First-principles data

Bi2SeS2 in R-3m
functional: r2SCAN+rVV10
unit-cell volume (hexagonal axes, 15 atoms): 407.2 Å³

keithconnite (Pd20Te7)
functional: r2SCAN+rVV10
unit-cell volume (hexagonal axes, 81 atoms): 1371 Å³

tetragonal Ga2MgNb in P4/mmm, No. 123
functional: PBEsol
unit-cell volume (4 atoms): 64.81 Å³
volume per atom: 16.20 Å³

monoclinic BaGeP in P21/m, No. 11
functional: r2SCAN+rVV10
unit-cell volume: 177.6 Å³
number of formula units Z: 2

orthorhombic CuP3Si2 in Imm2, No. 44
functional: mBEEF
unit-cell volume (Z = 2): 212.7 Å³

orthorhombic Ag4BaCaSi4 in Cmmm, No. 65
functional: rMS-RPBEl
unit-cell volume (20 atoms): 409.4 Å³
volume per atom: 20.47 Å³

tetragonal LiMg7ScZn in P4/nmm, No. 129
functional: r2SCAN
unit-cell volume (Z = 2): 422.8 Å³

Ta2CN in Pmmn
functional: PET-OMAD-S (machine-learned potential)
unit-cell volume: 85.84 Å³
number of atoms in the cell: 8

tetragonal Ga2HfTiZr8 in I4/mmm, No. 139
functional: PET-OMAD-S (machine-learned potential)
unit-cell volume (24 atoms): 491.2 Å³
volume per atom: 20.47 Å³

triclinic La2MgN5ScSi in P-1, No. 2
functional: r2SCAN+rVV10
unit-cell volume: 262.4 Å³
number of atoms in the cell: 20
volume per atom: 13.12 Å³

C6H18SSi2 in C2/c
functional: r2SCAN+rVV10
unit-cell volume: 1057 Å³
number of formula units Z: 4

huanzalaite (MgO4W)
functional: r2SCAN
unit-cell volume (12 atoms): 130.8 Å³
volume per atom: 10.90 Å³